Calculated properties

r²SCAN predicts that L12 Mn3Sb (space group Pm-3m) has a phonon contribution to the entropy (T = 50 K) of 13.6 J/(mol K), a phonon contribution to the entropy (T = 100 K) of 49.2 J/(mol K), a phonon contribution to the entropy (T = 200 K) of 105.6 J/(mol K), a phonon contribution to the entropy (T = 298 K) of 142.8 J/(mol K), a phonon contribution to the entropy (T = 600 K) of 210.8 J/(mol K) and a phonon contribution to the entropy (T = 1000 K) of 261.6 J/(mol K).

r²SCAN gives silver hexafluorosilicate (Ag2SiF6) (space group C2/m) a phonon contribution to the entropy (T = 50 K) of 47.7 J/(mol K), a phonon contribution to the entropy (T = 100 K) of 104.4 J/(mol K), a phonon contribution to the entropy (T = 200 K) of 189.9 J/(mol K), a phonon contribution to the entropy (T = 298 K) of 255.6 J/(mol K), a phonon contribution to the entropy (T = 600 K) of 393.3 J/(mol K) and a phonon contribution to the entropy (T = 1000 K) of 504.0 J/(mol K).